GaAl₂NSb₂ (Cm, monoclinic) was studied in PET-MAD-S 1.6 (machine-learned potential), where its V/N equals 21.1 Å^3/atom.
Within r²SCAN+rVV10, LaCCl (C2/m, monoclinic) is found to have a density of 4.46 g/cc, a formation energy with respect to competing phases of 33 meV per atom, a cohesive energy per atom of 5.96 eV atom⁻¹ and an electronic DOS g(E_F) of 0.34 per eV per atom.
Within DFT (PBEsol), hcp rhenium is found to have an elastic stiffness constant C13 of 234.9 GPa, an elastic stiffness constant C33 of 712.2 GPa, an elastic stiffness constant C44 of 174.7 GPa, a VRH Poisson's ratio of 0.292, a polycrystalline P-wave velocity of 5.516 km/s and a speed of sound (shear waves, polycrystal) of 2.988 km/s. Experiment gives Re (P63/mmc) a C13 of 207.8 GPa (hexagonal, single crystal, 298 K), a C33 of 683 GPa (hexagonal, single crystal, 298 K), a C44 of 168.5 GPa (hexagonal, single crystal, 293 K, ultrasonic), a Poisson's ratio of 0.296 (polycrystal, 293 K), a longitudinal speed of sound of 5.3 km/s and a transverse speed of sound of 2930 m/s (hcp).
Within r²SCAN+rVV10, Cs₄MgGe₃Cl₁₂ (R3m, rhombohedral) is found to have a density of 3.51 g/cc, a formation energy with respect to competing phases of 25 meV per atom and a cohesive energy per atom of 3.41 eV atom⁻¹.
Within Boltzmann equation in r²SCAN, ThCuPO (R-3m, rhombohedral) (temperature: 300) is found to have a mean κ_lat at T = 300 K obtained by solving the phonon Boltzmann equation with r2SCAN force constants of 6.60 W m⁻¹ K⁻¹, a lowest directional κ_L at 300 K (r2SCAN) of 4.10 W m⁻¹ K⁻¹, a ratio of the largest to the smallest principal lattice thermal conductivity at 300 K calculated with r2SCAN of 1.9, a mean relative phonon linewidth at 300 K (r2SCAN) of 1.4 % and a Wigner coherence term as a fraction of the total lattice thermal conductivity at 300 K (r2SCAN, Boltzmann transport) of 2 %.
a ZrTaCN(11-20) slab (R3m, rhombohedral) (8.0 Å film) was studied in DFT (PBE), where its mean NN distance equals 2.136 angstrom, its slab thickness between the outermost nuclei equals 6.434 angstrom and its shortest interatomic contact equals 2.042 angstrom.
Ba₂Cd (I4/mmm, tetragonal) was studied in r²SCAN with the coupling to phonons, where its r2SCAN Sommerfeld coefficient equals 10.77 mJ/(mol K²).
CaSiI₄ (P2₁/m, monoclinic) was studied in r²SCAN+rVV10, where its V/N equals 37.1 Å^3/atom.
Within r2SCAN meta-GGA, YNb3S6 (Cm) (temperature: 300) is found to have a r2SCAN BTE mean free path Λ_50 at 50% thermal conductivity accumulation at 300 K of 71.5 nm.
Li2Fe3SbO8 (P63mc) was studied in r²SCAN+U, where its density equals 4.87 g/cc and its formation energy with respect to competing phases equals 16 meV per atom.
HgAs2O6 (P-31m) was studied in PET-OMAD-S (machine-learned potential), where its elastic stiffness constant C44 equals 18.94 GPa, its VRH Poisson's ratio equals 0.355, its polycrystalline P-wave velocity equals 5.177 km/s, its speed of sound (shear waves, polycrystal) equals 2.454 km/s and its elastic Debye temperature θ_D equals 362.1 K.
ordered CdS₀.₁₂₅Se₀.₅Te₀.₃₇₅ (P3m1, trigonal) (-1% biaxial strain in the (0001) plane) was studied in PET-OMAD-S (machine-learned potential), where its strain-induced change in total energy equals 1.453 meV per atom and its average of the two in-plane principal stresses (tension taken as positive) equals -0.788 GPa.